Calculations on Al6Ga12V [R-3] with r²SCAN yield an interband part of Im ε(ω) at a photon energy of 3 eV of 19 and an interband part of Im ε(ω) at a photon energy of 5 eV of 4.4.
Calculations on titanium(IV) selenide (TiSe2) [R-3m] with r²SCAN+rVV10 (remark: has imaginary modes; without LO-TO splitting) yield a top zone-centre optical mode of 301 cm-1.
With SevenNet-l3i5 (machine-learned potential), we obtain for HfMg2O4 [C2/m] (-2.25% biaxial strain in the (100) plane, other dimensions held) a strain energy of 13.64 meV atom⁻¹ and an average in-plane stress (tensile positive) of -7.735 GPa.
Calculations on platinum(IV) oxide (PtO2) [R-3m] with HSE06+BSE yield an energy of the lowest optically active exciton of 3.478 eV and a real part of the complex refractive index at 589 nm with excitonic effects of 2.889.
With r²SCAN, we obtain for Sc2La3S7 [C2/m] a bare conduction-electron plasma energy Ep of 1.87 eV, a minimum unscreened plasma energy over polarizations of 0.70 eV, a lowest bulk plasmon energy of 1.04 eV, an interband absorption onset energy of 2.61 eV, a width Δ(ħω) of the transparency band above the plasmon of 1.57 eV and a fraction of incident sunlight absorbed by an opaque specimen of 77 %.
With GGA-PBEsol, we obtain for NaBaLaBr6 [P3] (+0.5% biaxial strain in the (0001) plane) (remark: doubtful) an effective mass of electrons of 7.58 m0.
Calculations on Ca migration by the interstitial mechanism in GaSb [F-43m] (zinc-blende, charge +2) with r²SCAN yield a migration barrier for 3D diffusion of 1.49 eV.
Calculations on the (101) surface of SrMn2As2 [I4/mmm] (ending in As over Mn, from the bulk band edges) with r²SCAN yield a conduction band minimum below the vacuum level of 4.11 eV.
With r²SCAN, we obtain for MoZr3N6(111) surface [Ia-3] a surface ionisation energy of 5.34 eV.
Calculations on SrThP2 [R-3m] with r²SCAN+rVV10 yield an avg. Bader vol. (Sr) of 19.4 Å^3, an avg. Bader vol. (Th) of 22.4 Å^3 and an avg. Bader vol. (P) of 34.0 Å^3.
Calculations on Ag4Cu5 [I4/mmm] with r²SCAN yield a magnetic moment per atom of 0.00 μB per atom.
With r²SCAN+U, we obtain for GaInLa2O6 [P2_1/m] (no spin) a heat of formation of -2.94 eV atom⁻¹.